r2SCANh gives Ge a computed E$_{gap}$ of 0.87 eV.
HISS gives orthorhombic NiCoNbSi$_{2}$ in F222 a density of states within about 0.4 eV of the Fermi energy of 0.160 states/eV per atom, a degree of spin polarisation around E$_{F}$ of -16.56 % and a largest single-site spin moment (m$_{max}$) of 1.547 Bohr magnetons.
PBEsol gives Li2TlAsBr6 in R-3 a wavenumber of the lowest-lying optical phonon at the Brillouin zone centre (negative if imaginary) of 33.34 cm^-1, an average ε$_{∞}$ of 4.649 and a polarization-averaged long-wavelength refractive index of 2.156.
r2SCAN gives Cr4Co8Al3Ge in R-3m a 3d-projected electron count per Cr site in the occupied bands of 5.2, a centroid of the occupied Cr 3d PDOS (E$_{F}$ = 0) of -1.96 eV, a 3d-projected electron count per Co site in the occupied bands of 7.9, a centroid of the occupied Co 3d PDOS (E$_{F}$ = 0) of -1.94 eV, a 3p-projected electron count per Al site in the occupied bands of 2.5 and a centroid of the occupied Al 3p PDOS (E$_{F}$ = 0) of -3.57 eV.